Compound; Symmetry; Theory; Remark; Result
Al2Cu5Zn; Cmmm; SevenNet-l3i5 (machine-learned potential); doubtful: it relaxed to a cell whose proportions differ from the given one's by over 8%; "cell volume V 204.8 Å³; number of atoms in the cell 16"
Zn3V2O8; C2/m; DFT-r2SCAN; -; "cell volume 315.4 Å³; number of formula units Z 2; volume per atom 12.13 Å³"
S5TaV; Pm; DFT-PBEsol; -; "unit-cell volume 139.9 Å³; number of formula units Z 1"
BaSr3Pd; Pc; r2SCAN+rVV10; -; "unit-cell volume 474.5 Å³; number of formula units Z 2"
rock-salt BP; -; DFT-PBEsol; -; unit cell volume (Z = 4) 79.05 Å³
CSe2; C2/c; HSE06+D3(BJ); -; "unit cell volume 338.8 Å³; number of atoms in the cell 12; volume per atom 28.24 Å³"
AgBi2Te4; Cm; r2SCAN+rVV10; -; conventional cell volume (Z = 14) 3091 Å³
Au3Y; Pmmn; DFT-r2SCAN; -; "volume of the unit cell 158.6 Å³; number of formula units Z 2"
AlIrSrZr; F-43m; HSEsol; -; "unit cell volume 300.6 Å³; number of formula units Z 4; volume per atom 18.79 Å³"
siliceous ferrierite (O2Si); Immm; DFT-r2SCAN; -; "cell volume 2028 Å³; number of atoms in the cell 108; volume per atom 18.78 Å³"
LaRhZn; Pnma; DFT-PBE; -; "cell volume (12 atoms) 251.2 Å³; volume per atom 20.93 Å³"
Cl6InMgV; P312; DFT-r2SCAN; -; unit cell volume (9 atoms) 231.6 Å³
CaRbSb; P4/nmm; DFT-HSE06; -; unit cell volume (Z = 2) 247.8 Å³
Pd3Zn; P63/mmc; PET-OMAD-S (machine-learned potential); -; "cell volume V 113.5 Å³; number of formula units Z 2; volume per atom 14.19 Å³"
As2Se3; R-3m; vdW-DF3-opt2; -; "unit cell volume (hexagonal axes) 345.0 Å³; number of formula units Z 3; volume per atom 23.00 Å³"
PbSiC2; P3m1; PET-OMat-S (machine-learned potential); -; unit cell volume (4 atoms) 57.53 Å³
P2RbRh2; I4/mmm; DFT-r2SCAN; -; unit cell volume (10 atoms) 210.7 Å³
AgAu2F2S; Immm; DFT-PBEsol; -; "conventional cell volume 201.3 Å³; number of formula units Z 2"
Ge2MoSi4W2; C2; r2SCAN+D3(BJ)-ATM; -; "unit cell volume (18 atoms) 247.7 Å³; volume per atom 13.76 Å³"
FeMoTa2; Fm-3m; MACE-MPA-0 (machine-learned potential); -; "unit-cell volume 250.9 Å³; number of atoms in the cell 16"
Al3GeIrSnY3; P-6; MACE-MPA-0 (machine-learned potential); -; "unit cell volume 188.9 Å³; number of formula units Z 1"
Pb7Si4Sn5; P3m1; DFT-PBEsol; -; "cell volume 526.0 Å³; number of atoms in the cell 16; volume per atom 32.87 Å³"
CdOSrTe; Cmc21; MACE-MPA-0+D3(BJ) (machine-learned potential); -; "volume of the conventional unit cell 408.5 Å³; number of atoms in the cell 16; volume per atom 25.53 Å³"
CoNiPt2; C2/m; DFT-PBEsol; -; cell volume (8 atoms) 104.3 Å³